Computed values

Crystal; Space group; System; Theory; Result
trigonal Mg2Y3Ga; P-3m1, No. 164; -; r²SCAN+rVV10; DOS near E_F (about ±0.2 eV) 0.838 states/eV per atom
rhombohedral Pd3Ni4; R3m, No. 160; -; r2SCAN; "DOS near E_F (about ±0.2 eV) 1.003 states/eV per atom; spin polarisation of the electronic states near the Fermi level -69.69 %; largest local spin magnetic moment μ_spin 1.070 μ_B"
orthorhombic TiGaSi; Cmcm, No. 63; +0.8% strain applied along the [010] axis; rVV10; DOS near E_F (about ±0.2 eV) 0.533 states/eV per atom
tetragonal MnFe2ZnN; P4/mmm, No. 123; -; SCAN; "DOS near E_F (about ±0.2 eV) 0.456 states/eV per atom; spin polarisation of the electronic states near the Fermi level -65.50 %; largest local spin magnetic moment μ_spin 3.403 μ_B"